DFT results

Ba1 I4 Sn1 [P2/c, #13] | HSE06 hybrid DFT | calculated minimum direct band gap: 3.22 eV | density: 4.67 g/cm3 | signed distance to the hull of all other phases (positive above): 25 meV/atom
Ba(IO3)2·H2O [P-1, #2] | r2SCAN meta-GGA | calculated minimum direct band gap: 4.27 eV
In2 S1 Sn1 [I-42d, #122] | HSE06 hybrid DFT | calculated minimum direct band gap: 0.23 eV
Ba2LaF8 [Immm] | HSE06 hybrid DFT | calculated minimum direct band gap: 0.38 eV
As1 K2 P2 [Fmmm, #69] | HSE06 hybrid DFT | calculated minimum direct band gap: 1.15 eV | calculated Eg^SOC: 1.15 eV
Na2CuAlP2 [Ibam] | HSE06 hybrid DFT | calculated minimum direct band gap: 2.14 eV | calculated Eg^SOC: 1.97 eV
Ag2 Cl4 F2 Os1 [C2/m, #12] | HSE06 hybrid DFT | calculated minimum direct band gap: 2.58 eV
C14H26N2O12Zn [P-1, #2] | HSE06 hybrid DFT | calculated minimum direct band gap: 4.25 eV | calculated Eg^SOC: 4.21 eV
B5 Cd1 K3 O10 [P21/c, #14], r2SCAN-optimized structure | G0W0@PBE | calculated minimum direct band gap: 6.87 eV
C10H13NO5 [P-1] | HSE06 hybrid DFT | calculated minimum direct band gap: 3.49 eV | calculated Eg^SOC: 3.39 eV
Ga1 In1 S1 Se1 [P3m1, #156] | r2SCAN+rVV10 | calculated minimum direct band gap: 0.96 eV
Ca2 Mn1 O3 [P-3m1, #164] | HSE06 hybrid DFT | calculated minimum direct band gap: 4.37 eV